First-principles data

We ran rVV10 on trigonal LiHgB₂C₂ [No. 164] and found that its unit-cell volume (6 atoms) is 65.05 Å³ and its volume per atom is 10.84 Å³.
When tetragonal BaAl₂Te₄ [No. 125] is calculated with PET-OMat-S (machine-learned potential), the unit-cell volume (14 atoms) is 512.3 Å³ and the volume per atom is 36.59 Å³.
When B20 CoSi [No. 198] is calculated with HSE06 hybrid DFT, the unit-cell volume is 82.87 Å³, the number of formula units Z is 4 and the volume per atom is 10.36 Å³.
We ran r²SCAN+rVV10 on orthorhombic Zr₄NiPd₃P₄ [No. 42] and found that its unit-cell volume is 913.0 Å³ and its number of formula units Z is 4.
We ran r2SCAN meta-GGA on tetragonal La₂HgSb₄ [No. 115] and found that its unit-cell volume is 213.2 Å³ and its number of formula units Z is 1.
We ran Stillinger-Weber (force field) on tetragonal ordered Cd₀.₂₅Hg₀.₇₅Te [No. 121] and found that its unit-cell volume is 540.3 Å³ and its number of atoms in the cell is 16.
We ran r²SCAN+rVV10 on orthorhombic K₂MgTiO₄ [No. 29] and found that its unit-cell volume is 1006 Å³ and its number of atoms in the cell is 64.
When tetragonal AlGaSb₂ [No. 115] is calculated with r²SCAN+D3(BJ), the unit-cell volume is 115.2 Å³ and the number of formula units Z is 1.
When LaLiCu2Ni2 [P-3m1] is calculated with PET-MAD-S 1.6 (machine-learned potential), the unit-cell volume is 94.47 Å³ and the number of atoms in the cell is 6.
When coesite (SiO₂) is calculated with DFT (PBEsol), the unit-cell volume is 555.6 Å³ and the number of atoms in the cell is 48.
When Nb2O5 [P2/m] is calculated with SevenNet-l3i5+D3(BJ) (machine-learned potential), the unit-cell volume is 99.92 Å³ and the number of formula units Z is 1.
When trigonal Ti₃VC₂Si₂ [No. 156] is calculated with MACE-MPA-0 (machine-learned potential), the unit-cell volume (Z = 1) is 100.2 Å³.